* ordered Sn0.75Ge0.25S (#6): rVV10 unit cell volume (8 atoms) 200.3 Å³, volume per atom 25.04 Å³
* TaNbRuCo3 (R3m): MACE-MPA-0 (machine-learned potential) unit cell volume (hexagonal axes, Z = 3) 242.4 Å³, volume per atom 13.46 Å³
* AgInTe2 (I-42d): hybrid DFT (HSE06) unit cell volume (Z = 4) 547.4 Å³
* Mg2CuPt3Zn6 (#44): SevenNet-l3i5 (machine-learned potential) unit cell volume 394.4 Å³, number of atoms in the cell 24
* Sr4As2HBr (#166): DFT (LDA) unit cell volume (hexagonal axes, 24 atoms) 659.0 Å³, volume per atom 27.46 Å³
* ordered ScIn0.5Ga0.5O3 (#164): MACE-MPA-0 (machine-learned potential) unit cell volume 125.9 Å³, number of atoms in the cell 10
* lithium rhenate(VII) (#13): DFT (r2SCAN) unit cell volume (Z = 2) 131.6 Å³
* GeBO2 (#5): DFT (r2SCAN) unit cell volume 235.2 Å³, number of atoms in the cell 16, volume per atom 14.70 Å³
* Au2HgSiS3Se (#8): DFT (r2SCAN) unit cell volume (Z = 2) 382.8 Å³, volume per atom 23.93 Å³
* Ca2MgY3Te3Se3 (#8): DFT (r2SCAN) unit cell volume 642.4 Å³, number of atoms in the cell 24, volume per atom 26.77 Å³
* Bi2SnTe4 (#166): optB86b-vdW unit cell volume (hexagonal axes, Z = 3) 709.6 Å³, volume per atom 33.79 Å³
* K3Tc4O12 (#123): r2SCAN+rVV10 unit cell volume (Z = 1) 225.3 Å³, volume per atom 11.86 Å³
* Cd2Zn3Se5 (I-4m2): DFT (PBEsol) unit cell volume 490.8 Å³, number of atoms in the cell 20
* Nb2AlC MAX phase: PET-OMat-S (machine-learned potential) unit cell volume (Z = 2) 118.5 Å³
* W5Fe (P4/mmm): DFT (r2SCAN) unit cell volume (Z = 1) 91.51 Å³, volume per atom 15.25 Å³
* LaIrPt (#198): DFT (r2SCAN) unit cell volume (Z = 4) 285.7 Å³